Formula  Symmetry  Method  Result
LaYLu2O6  Pmn21, #31  PBEsol  unit-cell volume 277.3 Å³; number of atoms in the cell 20
simple cubic Ge  -  PBE  unit cell volume 19.84 Å³; number of atoms in the cell 1
PdSe2  Pa-3  MACE-MPA-0 (machine-learned potential)  unit cell volume 245.0 Å³; number of formula units Z 4; volume per atom 20.41 Å³
CoPtGeSi  P21  PBE  unit cell volume (8 atoms) 113.5 Å³
NbPt3  P21/m, #11  r²SCAN  cell volume 250.2 Å³; number of atoms in the cell 16
CsCl2  R-3m, #166  PBE  unit cell volume (hexagonal axes) 908.8 Å³; number of formula units Z 6
Pd4Au2Cu5  C2/m, #12  PET-OMat-S (machine-learned potential)  unit cell volume (22 atoms) 314.3 Å³
Sn2TeSe6  C2/m  rev-vdW-DF2  cell volume V 484.7 Å³; number of atoms in the cell 18
Cs6OBr4  R-3c, #167  r2SCAN+rVV10  unit cell volume (hexagonal axes) 2739 Å³; number of formula units Z 6; volume per atom 41.50 Å³
Ca23Hf4GeO32  Cm, #8  r2SCAN0  volume of the conventional unit cell (120 atoms) 1726 Å³
TlGaSSe  P63mc, #186  r2SCAN+D3(BJ)  unit cell volume 205.9 Å³; number of formula units Z 2; volume per atom 25.74 Å³
K2BeTiO4  P21, #4  r²SCAN  unit cell volume (16 atoms) 223.4 Å³
HfNiSi2  Pmm2, #25  PBEsol  conventional cell volume (16 atoms) 231.5 Å³
NaMnF3  Pna21, #33  r2SCAN+U  conventional cell volume (Z = 4) 252.8 Å³
Cr3Si-type Nb3Pt  -  optPBE-vdW  volume of the conventional unit cell (8 atoms) 140.4 Å³
Si3Ge2C3  Cmm2, #35  PBE  unit cell volume 218.1 Å³; number of formula units Z 2; volume per atom 13.63 Å³
NaV2SbO8  C2/m, #12  r²SCAN  unit cell volume (24 atoms) 336.5 Å³
C11b TaNi2  -  PBEsol  volume of the unit cell (6 atoms) 76.61 Å³; volume per atom 12.77 Å³
TiTaAl2  I4/mmm, #139  RPBE  cell volume 133.5 Å³; number of formula units Z 2
Hf2Pt2Se7Te  P3m1  rVV10  unit-cell volume 296.7 Å³; number of atoms in the cell 12
In2AlGa3As6  C2, #5  PBEsol  volume of the conventional unit cell 586.3 Å³; number of atoms in the cell 24; volume per atom 24.43 Å³
Mn2ON  Cm, #8  r2SCAN+rVV10  cell volume 92.80 Å³; number of formula units Z 2; volume per atom 11.60 Å³
SrCo2Al3  P6/mmm, #191  SevenNet-l3i5 (machine-learned potential)  unit cell volume 103.4 Å³; number of atoms in the cell 6
alpha-CsSnI3  Pm-3m, #221  PBE  unit cell volume (5 atoms) 247.9 Å³